1. SrAgTe2 (I4/mmm): r²SCAN+rVV10 bare intraband plasma frequency ħω_p 4.38 eV, minimum Drude plasma frequency over polarization directions 0.08 eV, lowest plasmon frequency 1.92 eV, width of the transparent region above the plasmon frequency 0.00 eV, fraction of incident sunlight absorbed by an opaque specimen 55 %, visible light transmission (VLT) through a 10 nm film 75 %
2. hexagonal BiSc2As (P63/mmc): DFT (r2SCAN) bare intraband plasma frequency ħω_p 2.68 eV, minimum Drude plasma frequency over polarization directions 2.13 eV, lowest plasmon frequency 16.25 eV, fraction of incident sunlight absorbed by an opaque specimen 56 %, visible light transmission (VLT) through a 10 nm film 27 %, hyperbolic spectral bandwidth Δ(ħω) 0.00 eV
3. CaCuSn2 (Immm): DFT (r2SCAN) bare intraband plasma frequency ħω_p 3.81 eV, minimum Drude plasma frequency over polarization directions 3.10 eV, lowest plasmon frequency 12.91 eV, localised surface plasmon Q factor (−ε1/ε2) for 633 nm light 0.15, fraction of incident sunlight absorbed by an opaque specimen 39 %, visible light transmission (VLT) through a 10 nm film 25 %
4. orthorhombic Al2Pt3Pd3 (Pmmm): DFT (r2SCAN) bare intraband plasma frequency ħω_p 4.90 eV, minimum Drude plasma frequency over polarization directions 4.67 eV, fraction of incident sunlight absorbed by an opaque specimen 38 %, visible light transmission (VLT) through a 10 nm film 14 %, hyperbolic spectral bandwidth Δ(ħω) 0.00 eV, absorptive part ε2 of the interband dielectric function averaged from 800 to 2500 nm 28